crystal  symmetry  case  theory  remark  result  lab value
Hf/N-terminated diamond(100) stack  -  -  DFT (r2SCAN)  -  interface energy 0.62 J/m^2  -
Cl8 In2 K1 U1  P2/m  -  r2SCAN+rVV10 shifted to the HSE06 gap  -  refractive index n (λ → ∞) 2.15; high-frequency dielectric constant ε∞ 4.61; refractive index at 589 nm 1.88; birefringence Δn at long wavelengths 0.429; double refraction for 589 nm light 0.334; absorption threshold for vertical transitions at α = 1 μm⁻¹ 1.15 eV  -
Au4 Br3 Cl1  Cmm2  -  r2SCAN+rVV10  -  enthalpy of formation -0.15 eV/atom  -
Ag1 Ta1 Zr1  P4/nmm  -  DFT (r2SCAN)  -  intraband plasma frequency 4.69 eV; vF,rms 4.37 ×10⁵ m/s; ρ0λ product 10.2 ×10⁻¹⁶ Ω m²; minimum plasma energy ħω_p 3.94 eV; ωp,max 5.02 eV; resistivity scaling figure of merit ρλ for the best axis 8.66 ×10⁻¹⁶ Ω m²  -
AuGaTe2  I-42d  -  hybrid DFT (HSE06)  -  theoretical smallest direct gap 0.28 eV  -
Pa2O5  C2/c  -  DFT (r2SCAN)  -  energy separation between the two highest valence bands 0.41 eV  -
Ga6Al7  C2/m  -  DFT (r2SCAN)  -  PDOS(EF) of gallium 4s orbitals per eV per atom of Ga 0.11; PDOS(EF) of gallium 4p orbitals per eV per atom of Ga 0.30; PDOS(EF) of aluminum 3p orbitals per eV per atom of Al 0.23  -
cristobalite-like germanium diselenide  I-42d  -  hybrid DFT (HSE06)  -  theoretical band gap 2.37 eV  GeSe2 (amorphous): optical gap = 2.18 eV (298 K, Tauc gap)
monolayer MoS2 on CoSi2(110)  -  -  r2SCAN+rVV10  -  unrelaxed W_sep 0.569 J/m^2; equilibrium interlayer distance deq 2.506 Å; WF of the contact 5.012 eV; VL shift on addition of the two-dimensional layer -0.231 eV  -
Ba2 O3 Sr1  P-3m1  (10-11) facet, outermost layer half a layer of Ba, subsurface O and Sr, from the bulk band edges  DFT (r2SCAN)  -  surface IP 3.13 eV  -
Ge2 O8 Si1 Sn1  Cmmm  +1.6% uniaxial strain along [010], other dimensions held  DFT (r2SCAN)  -  effective mass of electrons 0.27 m0  -
Ag1 Cu3 Ni2  P6/mmm  -  PET-OMat-S (machine-learned potential)  -  lowest Γ-point phonon frequency excluding acoustic modes (imaginary reported as negative) -78.90 cm-1  -
Sc4FePt  P4/mmm  -  DFT (PBEsol)  -  theoretical density 6.208 g/cm³; mean nearest-neighbor separation 2.721 Å; lattice parameter along the a axis 3.154 Å; ⟨d⟩ from the Pt site to its 8 NNs 2.776 Å  -
C3 Ti1 W2 Zr1  Cm  -  RPA@r2SCAN  -  enthalpy of formation -0.54 eV/atom  -
Ba3GeSn2O9  P-3m1  -  DFT (PBEsol)  -  theoretical min. direct gap 0.604 eV  -
selenium disulfide (SeS2)  C2  -  hybrid DFT (HSE06)  -  theoretical band gap 2.19 eV  -
magnesium orthogermanate (Mg2GeO4)  Pnma  -  DFT (r2SCAN)  -  Pugh's ductility index (B/G) 1.66; longitudinal speed of sound 7.43 km/s; transverse speed of sound 4.29 km/s; average elastic wave velocity vm 4.77 km/s; ΘD 640 K; minimal lattice thermal conductivity (k_min) 1.8 W/(m·K)  longitudinal speed of sound = 7.4 km/s (olivine structure, polycrystal, bulk density 4.028 g/cm3), transverse speed of sound = 4.22 km/s (olivine structure, polycrystal, bulk density 3.97 g/cm3)
monoclinic ytterbium oxyhydroxide  -  -  DFT (r2SCAN)  -  enthalpy of formation -2.59 eV/atom  -
Fe2 Pt1 Rh1  P4/mmm  -  DFT (r2SCAN)  -  perceptual lightness L* 86; a* -1; b* value 0.00; metric chroma C*ab 1  -
Ti4RuPd  P4/mmm  -  hybrid DFT (HSE06)  -  enthalpy of formation -0.58 eV/atom  -
Ga1 N1 Ti2  R-3m  -  HISS  -  theoretical band gap 0.00 eV  -
Cd4 F10 Zn1  R-3m  -  hybrid DFT (HSE06)  -  theoretical smallest direct gap 5.66 eV; bandgap calculated with spin–orbit coupling (SOC) 4.97 eV  -
Ag1 Cu1 In2 Se2 Te2  P1  +0.75% shear strain between [010] and [100]  DFT (r2SCAN)  -  lowest Γ-point phonon frequency excluding acoustic modes (imaginary reported as negative) 39.91 cm-1  -
Ga1 Pd2 Pr1  Pnma  -  DFT (r2SCAN)  -  intraband plasma frequency 3.00 eV; vF,rms 3.81 ×10⁵ m/s; ρ0λ product 22.3 ×10⁻¹⁶ Ω m²; minimum plasma energy ħω_p 2.73 eV; ωp,max 3.46 eV; resistivity scaling figure of merit ρλ for the best axis 17.2 ×10⁻¹⁶ Ω m²  -
Ba7MgGa32O56  C2  -  DFT (r2SCAN)  -  enthalpy of formation -2.26 eV/atom  -
amorphous Si-N-O (40 at.% N and 20 at.% O, balance Si)  -  gallium substituting for silicon  hybrid DFT (HSE06)  this method missed its lab check in oxides; a learned potential made the glass; only 3 of 6 sites gave a value  standard deviation of the site distribution of vertical levels for the 0 to -1 transition, referenced to the valence band top 0.39 eV  -
Ba4 S1 Se2 Te1  Imma  (013) facet, outermost layer half a layer of Ba, subsurface Te2SeS, from the bulk band edges  r2SCAN+rVV10  -  surface EA 1.90 eV  -
Ca6 Mn1 N5  P6_3/mcm  -  DFT (r2SCAN)  -  effective hole mass parallel to the ab plane 44 m0; effective hole mass along the crystallographic c axis 18 m0  -
Ag1 Cu1 Sn1 Te4 Zn1  I-4  -  MACE-MPA-0 (machine-learned potential)  without LO-TO splitting  maximum zone-center phonon frequency (no LO-TO splitting) 168 cm-1  -
CaAgCoCl5  C2/c  -  r2SCAN+U+rVV10  -  occupation n_4d per Ag atom 9.9; barycentre of the filled part of the Ag 4d band referenced to the valence band edge Ev -1.31 eV; occupation n_3d per Co atom 7.2; barycentre of the filled part of the Co 3d band referenced to the valence band edge Ev -3.14 eV; occupation n_3p per Cl atom 5.7; barycentre of the filled part of the Cl 3p band referenced to the valence band edge Ev -2.22 eV  -
F7 Sr1 Ta1  P2_1/m  (010) facet, 3.6 Å film  HSE12s  -  surface IP 10.90 eV  -
Al1 Co1 Cu1 Ni1  F-43m  -  DFT (r2SCAN)  metallic, and in good metals electrons carry most of the heat  Pugh's ductility index (B/G) 2.21; longitudinal speed of sound 5.90 km/s; transverse speed of sound 3.13 km/s; average elastic wave velocity vm 3.50 km/s; ΘD 462 K; minimal lattice thermal conductivity (k_min) 1.3 W/(m·K)  -